DFT results

1. TaNbB2O8 (space group #119): r2SCAN calculated energy gap 3.41 eV